| compound | symmetry | functional | Ag 4d partial density of states at the Fermi level per eV per Ag atom | Cr 3d partial density of states at the Fermi level per eV per Cr atom | F 2p partial density of states at the Fermi level per eV per F atom |
|---|---|---|---|---|---|
| CrAg2Rb3F9 | P-3m1 | r2SCAN+U | 0.87 | 0.037 | 0.11 |